F6IrRb2 (No. 164); vdW-DF-C09 (remark: other calculations of this phase find no net moment); magnetic moment: 0.98 μB per formula unit
B4Co4La (No. 86); PBE; net moment per formula unit: 0.00 μB
LiNa2NbO4 (No. 4); r²SCAN; magnetic moment: 0.00 μB/formula unit
Al3NO3 (No. 176); HSE06; magnetic moment per formula unit: 0.00 μB
HgLi2SiTe4 (No. 121); HSE06; magnetic moment: 0.00 μB per formula unit
Bi3CsHf9In2 (No. 164); r²SCAN+rVV10; total spin moment: 0.00 μB/formula unit
BaF4OSn2 (No. 139); r²SCAN+rVV10; magnetic moment: 0.00 μB/formula unit
CoFeGe4 (No. 125); r²SCAN; magnetic moment per formula unit: 0.00 μB
Co5Ir3Nb4 (No. 10); HSE06 (remark: another spin order may be lower); total spin moment: 10.74 μB per formula unit
layered perovskite MoO4Sr2; r²SCAN; total spin moment: 0.00 μB/formula unit
Nb5TaTi2 (No. 139); r²SCAN; net moment per formula unit: 0.00 μB
Ge2Ir8MgRb2Sc5 (No. 139); r²SCAN+rVV10; magnetic moment per formula unit: 0.00 μB